Calculated properties

Within DFT (r2SCAN), Ta10ZrV (space group C2/m) is found to have a unit cell volume of 432.4 Å³ and a number of formula units Z of 2.
Within PBE+U, Ca3InFeO6 (space group R-3c) is found to have a unit cell volume (hexagonal axes) of 844.8 Å³ and a number of atoms in the cell of 66.